{"formula": "TiAl4C4", "sg": "P-3m1", "xc": "r²SCAN", "theoretical energy gap [eV]": 0.0}
{"formula": "CaNi2PH", "sg": "No. 63", "xc": "HSE06", "theoretical energy gap [eV]": 0.0}
{"formula": "Na8Mg9Al6SiP16", "sg": "No. 1", "xc": "HSEsol", "theoretical energy gap [eV]": 2.4}
{"formula": "potassium stannate", "sg": "No. 62", "xc": "HSE06", "theoretical energy gap [eV]": 3.9}
{"formula": "In3Bi", "sg": "No. 139", "xc": "HSE06", "theoretical energy gap [eV]": 0.0}
{"formula": "Sr2Au", "sg": "No. 58", "xc": "r²SCAN", "theoretical energy gap [eV]": 0.0}
{"formula": "Rb2InBiI6", "sg": "R3", "case": "at 1 GPa", "xc": "LDA", "theoretical energy gap [eV]": 0.8}
{"formula": "Ta3AsP2", "sg": "P-6m2", "xc": "PBEsol", "theoretical energy gap [eV]": 0.0}
{"formula": "Sr2CoO2Cl2", "sg": "No. 139", "xc": "GW (G0W0 from r2SCAN)", "theoretical energy gap [eV]": 3.2}
{"formula": "La3TeS2", "sg": "No. 164", "xc": "HSE06", "theoretical energy gap [eV]": 0.0}
{"formula": "Ba5Pa3O12", "sg": "No. 14", "xc": "r²SCAN", "theoretical energy gap [eV]": 0.0}
{"formula": "Th2Tl", "sg": "No. 140", "xc": "r²SCAN", "theoretical energy gap [eV]": 0.0}